Crystal, Symmetry, Functional, Result, observed
WTaSi2C4, P3m1, DFT-PBEsol, C33 492.5 GPa; C44 50.44 GPa; Poisson's ratio (Voigt–Reuss–Hill average) 0.320; polycrystalline longitudinal elastic wave velocity v_l 6.524 km s⁻¹; transverse elastic wave velocity in the polycrystal 3.357 km s⁻¹; Debye temperature derived from elastic moduli 492.7 K, -
ErPdBi, F-43m, DFT-PBEsol, C33 147 GPa; C44 45.1 GPa; C66 45.1 GPa, -
Nb3Mo4Cu, I4/mmm, DFT-PBEsol, C33 305.3 GPa; C44 55.40 GPa; Poisson's ratio (Voigt–Reuss–Hill average) 0.370; polycrystalline longitudinal elastic wave velocity v_l 5.630 km s⁻¹; transverse elastic wave velocity in the polycrystal 2.556 km s⁻¹; Debye temperature derived from elastic moduli 342.4 K, -
V6O13, C2/m, BLYP, C33 120 GPa; C44 57.3 GPa; C66 53.2 GPa, -
RaNiBr6, R-3m, DFT-PBEsol, C33 57.34 GPa; C44 9.23 GPa; Poisson's ratio (Voigt–Reuss–Hill average) 0.330; polycrystalline longitudinal elastic wave velocity v_l 2.594 km s⁻¹; transverse elastic wave velocity in the polycrystal 1.307 km s⁻¹; Debye temperature derived from elastic moduli 143.7 K, -
A15 V3Ge, Pm-3n, DFT-PBE, C33 246 GPa; C44 49.9 GPa; C66 49.9 GPa, "C44 = 69.55 GPa (A15, single crystal, 298 K)"
chalcopyrite zinc germanium arsenide, -, PBE+D3, C33 101 GPa; C44 51.8 GPa; C66 50.9 GPa, -
MnCoHfSi2, I-4m2, DFT (LDA), C33 307.7 GPa; C44 101.8 GPa; Poisson's ratio (Voigt–Reuss–Hill average) 0.316; polycrystalline longitudinal elastic wave velocity v_l 6.070 km s⁻¹; transverse elastic wave velocity in the polycrystal 3.148 km s⁻¹; Debye temperature derived from elastic moduli 445.5 K, -
COSe, R3m, vdW-DF2, C33 37.22 GPa; C44 2.43 GPa; Poisson's ratio (Voigt–Reuss–Hill average) 0.282, -
antifluorite beryllium carbide, -, B3LYP, C33 607 GPa; C44 204 GPa; C66 204 GPa, -
Lu2Au2Sn, P42/mnm, DFT-PBEsol, C33 154.6 GPa; C44 56.73 GPa; Poisson's ratio (Voigt–Reuss–Hill average) 0.300; polycrystalline longitudinal elastic wave velocity v_l 3.475 km s⁻¹; transverse elastic wave velocity in the polycrystal 1.858 km s⁻¹; Debye temperature derived from elastic moduli 222.2 K, -